Computed values

Co1 Cu8 (space group I4/mmm) by HSE06 -> conventional cell volume 217.3 Å³, number of formula units Z 2
Br2 Cs2 F4 Ir1 (space group I4/mmm) by r2SCAN+rVV10 -> conventional cell volume 424.8 Å³, number of formula units Z 2
Au1 Pt2 Ru1 (space group P4/mmm) by LAK -> conventional cell volume 65.25 Å³, number of formula units Z 1
Pt2 Sc1 (space group I4/mmm) by r2SCAN+D3(BJ)+SOC -> conventional cell volume (Z = 2) 99.50 Å³, volume per atom 16.58 Å³